{"formula": "Th3NiSi2", "sg": "Pnma", "xc": "PBEsol+DMFT at 600 K with a fixed double counting", "percentage of magnetic-ion-derived states at the poorer edge of the DMFT gap Eg, reported as 0 if Eg is zero or set by a wide band [%]": 0.00, "electronic heat capacity coefficient by DMFT [mJ/(mol K²)]": 11.28}
{"formula": "antifluorite Mg2Sn", "sg": "Fm-3m", "xc": "r2SCAN", "entropy of lattice vibrations at 50 K [J/(mol K)]": 10.2, "entropy of lattice vibrations at 100 K [J/(mol K)]": 33.3, "entropy of lattice vibrations at 200 K [J/(mol K)]": 73.2, "entropy of lattice vibrations at 298 K [J/(mol K)]": 100.5, "entropy of lattice vibrations at 600 K [J/(mol K)]": 151.2, "entropy of lattice vibrations at 1000 K [J/(mol K)]": 189.0, "measured": "standard entropy 101.5 J/(mol K) (298 K)"}
{"formula": "Na2LiPb", "sg": "F-43m", "xc": "PBEsol", "wavenumber of the lowest-lying optical phonon at the Brillouin zone centre (negative if imaginary) [1/cm]": 104.2, "linear CTE α_avg (300 K) [ppm/°C]": 40.46, "average Grüneisen parameter at 300 K": 1.477, "Cp (300 K) [J/(mol K)]": 102.28, "entropy at 298.15 K [J/(mol K)]": 168.84}
{"formula": "V5Mo3", "sg": "P4/mmm", "xc": "r2SCAN", "energy above the convex hull [meV/atom]": 12, "cohesive energy of the solid [eV per atom]": 5.13, "Fermi-level density of states [per eV per atom]": 1.05, "bare electronic specific heat coefficient γ [mJ/(mol K²)]": 19.76, "density ρ [g/cm³]": 8.03}
{"formula": "Heusler Fe2TiSn", "sg": "Fm-3m", "xc": "r2SCAN", "energy above the convex hull [meV/atom]": 69, "cohesive energy of the solid [eV per atom]": 4.43, "Fermi-level density of states [per eV per atom]": 0.55, "bare electronic specific heat coefficient γ [mJ/(mol K²)]": 5.20, "density ρ [g/cm³]": 8.01, "formation energy with SOC [eV per atom]": -0.115}
{"formula": "La6PSb2Te3", "sg": "C2/m", "xc": "r2SCAN+rVV10", "energy above the convex hull [meV/atom]": 12, "cohesive energy of the solid [eV per atom]": 5.28, "Fermi-level density of states [per eV per atom]": 0.41, "bare electronic specific heat coefficient γ [mJ/(mol K²)]": 11.6, "density ρ [g/cm³]": 6.23, "formation energy with SOC [eV per atom]": -1.774}
{"formula": "Al2Sc3Zn9", "sg": "Immm", "xc": "r2SCAN", "energy above the convex hull [meV/atom]": 10, "cohesive energy of the solid [eV per atom]": 2.66, "Fermi-level density of states [per eV per atom]": 0.36, "bare electronic specific heat coefficient γ [mJ/(mol K²)]": 12.0, "density ρ [g/cm³]": 5.68}
{"formula": "Cu2GaInSe4", "sg": "I-4", "xc": "r2SCAN", "equilibrium volume at 300 K [Å3/atom]": 23.40, "ρ(300 K) [g/cm³]": 5.57, "bulk modulus without zero-point or thermal effects [GPa]": 65, "bulk modulus (0 K) [GPa]": 64, "bulk modulus (300 K) [GPa]": 63, "constant-pressure heat capacity at 300 K [J/(mol K)]": 192.0}
{"formula": "GeInSe", "sg": "R-3m", "xc": "r2SCAN+rVV10", "entropy of lattice vibrations at 50 K [J/(mol K)]": 17.4, "entropy of lattice vibrations at 100 K [J/(mol K)]": 44.4, "entropy of lattice vibrations at 200 K [J/(mol K)]": 85.5, "entropy of lattice vibrations at 298 K [J/(mol K)]": 113.1, "entropy of lattice vibrations at 600 K [J/(mol K)]": 164.1, "entropy of lattice vibrations at 1000 K [J/(mol K)]": 201.9}
{"formula": "MgNiAl4", "sg": "Pmma", "xc": "r2SCAN", "energy above the convex hull [meV/atom]": 0.0, "cohesive energy of the solid [eV per atom]": 3.74, "Fermi-level density of states [per eV per atom]": 0.28, "bare electronic specific heat coefficient γ [mJ/(mol K²)]": 3.90, "density ρ [g/cm³]": 3.27}
{"formula": "Ge2LuNi2", "sg": "Fmmm", "xc": "PBEsol+DMFT", "Sommerfeld coefficient [mJ/(mol K²)]": 8.205}
{"formula": "glassy B23.5Al12.2Mg5.7Si2.2O42.4N14.1", "xc": "r2SCAN+rVV10", "remark": "a learned potential made the glass", "S_vib(300 K) [k_B per atom]": 1.47, "zero-point vibrational energy [meV/atom]": 114}
{"formula": "ClMoO4Sm", "sg": "C2/m", "xc": "r2SCAN", "entropy of lattice vibrations at 50 K [J/(mol K)]": 18.9, "entropy of lattice vibrations at 100 K [J/(mol K)]": 57.4, "entropy of lattice vibrations at 200 K [J/(mol K)]": 126.7, "entropy of lattice vibrations at 298 K [J/(mol K)]": 178.5, "entropy of lattice vibrations at 600 K [J/(mol K)]": 283.5, "entropy of lattice vibrations at 1000 K [J/(mol K)]": 368.2}
{"formula": "AgAu3", "sg": "I4/mmm", "xc": "r2SCAN", "energy above the convex hull [meV/atom]": 0.0, "cohesive energy of the solid [eV per atom]": 3.34, "Fermi-level density of states [per eV per atom]": 0.26, "bare electronic specific heat coefficient γ [mJ/(mol K²)]": 2.44, "density ρ [g/cm³]": 16.62, "formation energy with SOC [eV per atom]": -0.054}
{"formula": "Ga2TiZr2 (100) surface", "sg": "P4/mbm", "case": "d_slab = 10.5 Å", "xc": "PBEsol+DMFT", "Sommerfeld coefficient [mJ/(mol K²)]": 25.085}
{"formula": "As3Mn4P", "sg": "Pm", "case": "under uniaxial strain of +3.6% in the [001] direction, other dimensions fixed", "xc": "PBEsol+DMFT", "Sommerfeld coefficient [mJ/(mol K²)]": 81.92}
{"formula": "WCo5", "sg": "Cmmm", "case": "+2.4% biaxial strain in the (001) plane, other dimensions held", "xc": "PBEsol+DMFT", "Sommerfeld coefficient [mJ/(mol K²)]": 41.022}
{"formula": "AuBa6I3Se2", "sg": "C2/m", "xc": "r2SCAN+rVV10", "energy above the convex hull [meV/atom]": 16, "cohesive energy of the solid [eV per atom]": 3.98, "Fermi-level density of states [per eV per atom]": 0.33, "bare electronic specific heat coefficient γ [mJ/(mol K²)]": 9.2, "density ρ [g/cm³]": 5.40, "formation energy with SOC [eV per atom]": -1.729}
{"formula": "Ta4Co2N", "sg": "Fd-3m", "xc": "r2SCAN", "CV,m at 50 K [J/(mol K)]": 40.6, "CV,m at 100 K [J/(mol K)]": 98.7, "CV,m at 200 K [J/(mol K)]": 140.7, "CV,m at 298 K [J/(mol K)]": 156.1, "CV,m at 600 K [J/(mol K)]": 169.4, "CV,m at 1000 K [J/(mol K)]": 172.9}
{"formula": "B4HfMn", "sg": "Cmmm", "xc": "r2SCAN", "energy above the convex hull [meV/atom]": 34, "cohesive energy of the solid [eV per atom]": 6.40, "Fermi-level density of states [per eV per atom]": 0.24, "bare electronic specific heat coefficient γ [mJ/(mol K²)]": 3.42, "density ρ [g/cm³]": 8.74, "formation energy with SOC [eV per atom]": -0.668}
{"formula": "AlAu3Ga2", "sg": "Pmmn", "xc": "r2SCAN", "energy above the convex hull [meV/atom]": 39, "cohesive energy of the solid [eV per atom]": 3.50, "Fermi-level density of states [per eV per atom]": 0.28, "bare electronic specific heat coefficient γ [mJ/(mol K²)]": 4.02, "density ρ [g/cm³]": 12.06, "formation energy with SOC [eV per atom]": -0.261}
{"formula": "Ni2Si2V", "sg": "I4/mmm", "case": "keeping the TaNi2Si2 lattice", "xc": "PBEsol+DMFT", "Sommerfeld coefficient [mJ/(mol K²)]": 11.970}
{"formula": "LaPd4Sn6", "case": "(001) slab, ca. 10 Å thick, in the ordered crystal's own setting, outermost Sn sites occupied by Pb", "xc": "PBEsol+DMFT", "Sommerfeld coefficient [mJ/(mol K²)]": 9.87}
{"formula": "LaRh2Zn3", "sg": "P6/mmm", "xc": "PBEsol+DMFT", "Sommerfeld coefficient [mJ/(mol K²)]": 8.268}